DFT results

Compound & Space group & System & Theory & Result \\
\hline
monoclinic InGa2Sb3 & #9 & Ni replacing Ga, at (0.0, 0.42, -0.0) on Wyckoff site 4a, growth optimized to form this defect & r2SCAN+rVV10 with HSE06 band edges & formation energy with Fermi level in mid gap 1.31 eV \\
monoclinic Ba2PdIn3 & #8 & - & r²SCAN & elastic constant (C44) 23.6 GPa; elastic constant (C55) 13.4 GPa; elastic constant (C66) 18.5 GPa; elastic constant (C15) -8.8 GPa; elastic constant (C25) 10.1 GPa; elastic constant (C35) -6.1 GPa \\
AgPd2Se3 & P-3m1 & - & r²SCAN & volume 20.5 Å³/atom \\
monoclinic Ru3Ni2Al5 & #10 & under biaxial strain of -0.75% in the (001) plane & r²SCAN & lattice constant a 6.424 Å; lattice constant b 3.000 Å; lattice constant c 6.529 Å; density 7.332 g/cm³; mean distance to the nearest neighbour 2.502 Å; shortest distance from Ni to its first shell of neighbours 2.508 Å \\